Calculated properties

formula, symmetry, theory, result
BiAuPt6, "Fm-3m, cubic", HISS, volume of the conventional unit cell 521.9 Å³; number of formula units Z 4; volume per atom 16.31 Å³
Cr2WV, "Pmma, orthorhombic", r2SCAN meta-GGA, volume of the conventional unit cell 1115 Å³; number of atoms in the cell 80
CaCs2O2, "Pna21, orthorhombic", r2SCAN meta-GGA, volume of the conventional unit cell 506.6 Å³; number of atoms in the cell 20
rock-salt lead(II) telluride, -, BEEF-vdW, volume of the conventional unit cell 292.7 Å³; number of atoms in the cell 8
Cs2AgVS4, Fddd, SCAN, volume of the conventional unit cell (Z = 8) 1997 Å³
Sn3In3Au4Sb2, "R3m, rhombohedral", GGA-PBEsol, "volume of the conventional unit cell (hexagonal axes, Z = 3) 882.5 Å³; volume per atom 24.52 Å³"
NbTi5C2As2, "Amm2, orthorhombic", GGA-PBEsol, volume of the conventional unit cell (Z = 2) 270.5 Å³; volume per atom 13.52 Å³
NbCuK2Se4, "Fddd, orthorhombic", GGA-PBE, volume of the conventional unit cell 1947 Å³; number of formula units Z 8; volume per atom 30.42 Å³